Simulation summary

Sc4GaC2Pb (No. 187) was studied in PBEsol, where its cell volume (Z = 1) equals 140.3 Å³.
Within PBE+U, Sr2NdNi3O8 (P4/mmm) is found to have a cell volume (14 atoms) of 175.1 Å³ and a volume per atom of 12.51 Å³.
CuSnBiTe (No. 160) was studied in HSE12s, where its cell volume (hexagonal axes) equals 382.1 Å³ and its number of formula units Z equals 3.
Hf2Fe4InAs (No. 166) was studied in MACE-MPA-0 (machine-learned potential), where its cell volume (hexagonal axes) equals 344.8 Å³ and its number of atoms in the cell equals 24.
In4Ga4SSe7 (No. 156) was studied in r²SCAN+D3(BJ), where its cell volume equals 425.2 Å³ and its number of formula units Z equals 1.
RhSn (No. 198) was studied in r2SCAN, where its cell volume (Z = 4) equals 137.2 Å³.
6H-CdI2 (P3m1) was studied in rVV10, where its cell volume equals 328.8 Å³, its number of atoms in the cell equals 9 and its volume per atom equals 36.53 Å³.
Within HSE06, B5N2P2As (No. 160) is found to have a cell volume (hexagonal axes) of 289.4 Å³ and a number of formula units Z of 3.
Within PBE+D3, TaFe2 (No. 194) is found to have a cell volume of 150.1 Å³ and a number of atoms in the cell of 12.
ordered Mg0.5Zn0.5S (No. 8) was studied in PBE, where its cell volume equals 518.9 Å³, its number of atoms in the cell equals 24 and its volume per atom equals 21.62 Å³.
ordered RbLiTe0.5Se0.5 (No. 99) was studied in r²SCAN+rVV10, where its cell volume equals 173.3 Å³, its number of atoms in the cell equals 6 and its volume per atom equals 28.88 Å³.
Within r²SCAN+rVV10, rock-salt BaTe (Fm-3m) is found to have a cell volume of 345.4 Å³ and a number of atoms in the cell of 8.
LiCuHfBr6 (No. 146) was studied in PBEsol, where its cell volume (hexagonal axes, 27 atoms) equals 734.2 Å³.
Within r²SCAN+U, perovskite RbUO3 is found to have a cell volume of 81.55 Å³ and a number of atoms in the cell of 5.
MgRuCuZn (Pmmm) was studied in vdW-DF2, where its cell volume equals 60.81 Å³ and its number of formula units Z equals 1.
Within PBEsol, AgInSb (No. 69) is found to have a cell volume (24 atoms) of 549.1 Å³.
HfTiCSi (No. 6) was studied in PBEsol, where its cell volume (Z = 2) equals 111.2 Å³ and its volume per atom equals 13.90 Å³.
Within MACE-MPA-0 (machine-learned potential), Mo3Co4Ni5 (No. 123) is found to have a cell volume of 141.2 Å³ and a number of formula units Z of 1.
Within r²SCAN+rVV10, P4S5I2 (No. 1) is found to have a cell volume (Z = 1) of 319.7 Å³.
Within PET-MAD-S 1.6 (machine-learned potential), Cu3AsSe4 (Fmm2) is found to have a cell volume of 685.1 Å³ and a number of formula units Z of 4.
ThTi2N4 (No. 11) was studied in r2SCAN, where its cell volume equals 183.4 Å³ and its number of atoms in the cell equals 14.
Ge3Si2 (No. 141) was studied in r2SCAN, where its cell volume equals 432.8 Å³, its number of formula units Z equals 4 and its volume per atom equals 21.64 Å³.
Cs2KPdF6 (No. 139) was studied in r2SCAN, where its cell volume (Z = 2) equals 382.4 Å³.
BeCd2Zn2Te5 (No. 160) was studied in HISS, where its cell volume (hexagonal axes) equals 890.2 Å³, its number of atoms in the cell equals 30 and its volume per atom equals 29.67 Å³.